Computed values

Crystal; Space group; Method; Remark; Result
tetragonal AgGa4AlS8 (silver gallium aluminum sulfide); P-42m, no. 111; SevenNet-l3i5+D3(BJ) (machine-learned potential); -; volume of the unit cell (14 atoms) 294.3 Å³
Be5Te4Se; I-4; HSEsol; -; "volume of the unit cell 415.6 Å³; number of formula units Z 2"
monoclinic AuTeI; P21/c, no. 14; BLYP; it relaxed far from the starting structure; "volume of the unit cell 814.8 Å³; number of formula units Z 4"
cubic PbZn3S4 (lead zinc sulfide); P-43m, no. 215; HISS+SOC; -; volume of the unit cell (Z = 1) 183.7 Å³
monoclinic HfTiTa2N4 (hafnium titanium tantalum nitride); P2/m, no. 10; DFT-PBE; -; "volume of the unit cell 84.81 Å³; number of formula units Z 1"
orthorhombic Ag5Au2Ge (silver gold germanide); Pbam, no. 55; DFT-r2SCAN; -; "volume of the unit cell 277.9 Å³; number of atoms in the cell 16"
CuGa4; Im-3m; PET-OMat-S (machine-learned potential); -; "volume of the unit cell 188.8 Å³; number of formula units Z 2"
monoclinic Y4PbGe7 (yttrium lead germanide); Cm, no. 8; MACE-MPA-0 (machine-learned potential); -; "volume of the unit cell 548.4 Å³; number of atoms in the cell 24"